DFT results

Formula & Space group & Functional & Remark & Result \\
\hline
CHP & R3m & r2SCAN+rVV10 & - & sliding barrier ΔE$_{slide}$ 1.54 meV/Å² \\
Tc$_2$Ce$_2$Si$_2$C & C2/m & r²SCAN & - & Ce 5d orbital occupancy per atom 2.2; occupied Ce 5d band centre relative to E$_F$ -2.48 eV; Ce 4f orbital occupancy per atom 1.1; occupied Ce 4f band centre relative to E$_F$ -0.40 eV; Tc 4d orbital occupancy per atom 6.1; occupied Tc 4d band centre relative to E$_F$ -2.53 eV \\
VW6O12 & P1 & r²SCAN & without scattering by spins & a-axis lattice thermal conductivity at 300 K (r2SCAN, phonon BTE) 10.55 W/(m·K); lattice contribution to the thermal conductivity along b at 300 K (Boltzmann transport, r2SCAN meta-GGA) 9.86 W/(m·K); c-axis lattice thermal conductivity at 300 K from the Boltzmann transport equation with r2SCAN 9.09 W/(m·K); average LTC at 300 K excluding isotope scattering, from r2SCAN Boltzmann transport calculations 9.09 W/(m·K); phonon thermal conductivity κ$_{ph}$ in the direction where it is highest, from the Boltzmann equation with r2SCAN at 300 K 11.70 W/(m·K) \\
Ga$_4$In$_2$Zn$_3$ & Fmmm & r²SCAN & - & DOS(E$_F$) 0.34 per eV per atom \\
Sc$_3$Sb$_2$ & Pnma & r²SCAN & - & computed band gap 0.00 eV \\
HfPd6Pt & P4/mmm & r²SCAN & - & K$_0$ 197 GPa \\
SnBiSr$_2$O$_6$ & P2$_1$/c & r²SCAN & - & bare plasma frequency ω$_{pl}$ 2.22 eV; RMS Fermi velocity 3.77 ×10⁵ m/s; product of electrical resistivity ρ and carrier mean free path λ 39.0 ×10⁻¹⁶ Ω m²; smallest intraband plasma frequency 2.01 eV; Drude plasma energy (maximum over directions) 2.45 eV; ρ$_{0λ}$ along the best axis 32.2 ×10⁻¹⁶ Ω m² \\
tetragonal calcium molybdate (001) on top of rhombohedral SnSb$_2$Te$_4$ (0001) & - & r2SCAN+rVV10 & - & work of separation 0.277 J m⁻²; minimum atom–atom distance between film and substrate 3.15 angstrom; interfacial dipole shift 0.259 eV \\